DFT results

At the PET-MAD-S 1.6+D3(BJ) (machine-learned potential) level, CdZn7Te8 (P3m1) shows a volume of the unit cell of 459.7 Å³ and a number of formula units Z of 1.

According to DFT (PBE), SrMnPb2 (I4/mmm) (remark: not the ground state) has a conventional cell volume (Z = 4) of 485.4 Å³.

According to r2SCAN meta-GGA, SrMg2Lu (P4/mmm) has a unit cell volume (Z = 1) of 123.0 Å³ and a volume per atom of 30.74 Å³.

At the r2SCAN meta-GGA level, CsRbI2Cl12 (R-3m) shows a unit-cell volume (hexagonal axes) of 1518 Å³ and a number of atoms in the cell of 48.

At the r2SCAN meta-GGA level, Ru3Sn7 (Im-3m) shows a conventional cell volume of 830.0 Å³ and a number of formula units Z of 4.

At the r2SCAN meta-GGA level, LiCaTiF6 (P-31c) shows a unit-cell volume of 226.8 Å³, a number of formula units Z of 2 and a volume per atom of 12.60 Å³.

According to HSE06 hybrid DFT, Sc7TiMo2Al6 (C2) has a unit cell volume (32 atoms) of 596.0 Å³.

At the EAM (force field) level, Fe2Co2PdNi3 (Pmm2) shows a cell volume of 93.95 Å³ and a number of formula units Z of 1.